According to DSH, tetragonal Ag2MgS4Sn (P-42m) has a calculated band gap of 2.2 eV.
At the r²SCAN level, orthorhombic CaSnZn (Pnma) shows a calculated band gap of 0.0 eV.